DFT results

- cubic Mn₃SnC in Pm3̄m: r2SCAN meta-GGA single-axis rms displacement u_rms (Mn, 0 K) 0.044 Å, single-axis rms displacement u_rms (Sn, 0 K) 0.036 Å, single-axis rms displacement u_rms (C, 0 K) 0.055 Å
- tetragonal ScMg₂Ni in I4/mmm: r2SCAN meta-GGA g(E_F) 0.61 per eV per atom
- orthorhombic BaLa₅Zn₆ in Cmmm: r2SCAN meta-GGA net magnetization 0.02 μ_B/atom
- tetragonal Ti₅SbP₂ in I4/mcm: r2SCAN meta-GGA ε′(633 nm) -1.4, optical dielectric constant (imaginary part, 633 nm) 18
- orthorhombic ScTh₃P₂O₃N in Imm2: r2SCAN meta-GGA rigidity modulus 58 GPa, modulus of elasticity in tension 149 GPa
- L10 TiGa in P4/mmm: r2SCAN meta-GGA volume 15.4 Å³ per atom
- hexagonal Ho₂Ni₁₂P₇ in P6̄: r2SCAN meta-GGA mean net atomic charge of Ho from Bader analysis 1.63 e, mean net atomic charge of Ni from Bader analysis 0.10 e, mean net atomic charge of P from Bader analysis -0.64 e
- tetragonal TlCu₂Te₂ in I4/mmm: r²SCAN+rVV10 bulk modulus B_0 40 GPa